First-principles data

Q: What does PBEsol give for VSi (P2_13)?
A: The unit-cell volume is 103.4 Å³ and the number of atoms in the cell is 8.

Task: estimate the r²SCAN result for TaSn (P6_3/mmc).
Answer: unit cell volume 109.1 Å³, number of formula units Z 2 and volume per atom 27.28 Å³

Task: estimate the r²SCAN result for TiGeSi10N16 (Pm).
Answer: volume of the unit cell 302.7 Å³ and number of atoms in the cell 28

Task: estimate the PET-OMat-S (machine-learned potential) result for Cu3Al3SiSe8 (P-4).
Answer: unit-cell volume (15 atoms) 343.2 Å³ and volume per atom 22.88 Å³

Q: What does r²SCAN give for Au4Ga3P3 (P3m1)?
A: The volume of the conventional unit cell is 188.3 Å³ and the number of formula units Z is 1.

Task: estimate the r2SCAN+rVV10 result for cobalt triantimonide (Im-3).
Answer: volume of the unit cell 735.7 Å³, number of formula units Z 8 and volume per atom 22.99 Å³

Task: estimate the r²SCAN result for Nb2PtAu (I4/mmm).
Answer: cell volume 133.8 Å³, number of atoms in the cell 8 and volume per atom 16.72 Å³

Q: What does r²SCAN give for LuGa3C3 (Cc)?
A: The unit-cell volume (28 atoms) is 369.4 Å³ and the volume per atom is 13.19 Å³.